Simulation summary

When TiCoNiCu (F-43m) is calculated with r2SCAN, the avg. spin mag. moment per Co integration sphere is 1.31 μ_B.